Simulation summary

| compound | symmetry | case | theory | remark | result |
|---|---|---|---|---|---|
| Ca-Au-Ga compound Ca2Au2Ga3 | C2/m | - | DFT-r2SCAN | - | principal EFG component Vzz at the Ca site -1.28 ×10²¹ V/m²; EFG asymmetry (Ca) 0.80; Ca quadrupolar coupling constant CQ (absolute value) 1.27 MHz; highest ν_NQR(Ca) 0.253 MHz |
| Co-Pt-Cu compound CoPtCu | Imm2 | - | DFT-HSE06 | - | net magnetic moment μ 0.86 μ_B/atom |
| FeAl6Ge2 | P-62m | - | DFT (LDA) | doubtful: it includes the strain energy of another functional's geometry | formation energy from the elements -0.17 eV/atom |
| Zr2PdSb3 | P-4m2 | - | MACE-MPA-0 (machine-learned potential) | - | lowest zone-center optical phonon frequency (negative if imaginary) 33.53 cm^-1 |
| ZnSnAsP | Cc | holes | r2SCAN + SOC | The undoped crystal's own electrons and holes change the coefficient by 10 μV/K or more up to 10¹⁸ per cm³ at 900 K, and the second set's often at heavier doping and lower temperature too. Those values hang on the gap, and on giving electrons and holes the same relaxation time. r2SCAN usually makes a gap too narrow. HSE06 gives these bands a gap of 1.14 eV | thermoelectric power at 600 K and a carrier density of 1e+18 cm⁻³ 565 uV/K; thermoelectric power at 600 K and a carrier density of 1e+19 cm⁻³ 371 uV/K; thermoelectric power at 600 K and a carrier density of 1e+20 cm⁻³ 200 uV/K; thermoelectric power at 600 K and a carrier density of 1e+21 cm⁻³ 80 uV/K |
| W-Pt-Rh-Co compound WPtRhCo | Pma2 | (2,2) superlattice | DFT-PBEsol | - | density of electronic states g(E) within roughly 0.4 eV on either side of the Fermi level 0.821 states/eV per atom; spin polarisation in the vicinity of the Fermi level -7.04 %; maximum local spin moment 0.737 μB |
| ScTiZn | P4/nmm | - | BEEF-vdW | - | V/N 18.5 Å3/atom |
| cadmium zinc tungsten oxide CdZn3W4O16 | P2 | - | DFT-PBEsol | - | formation energy from the elements -1.96 eV/atom |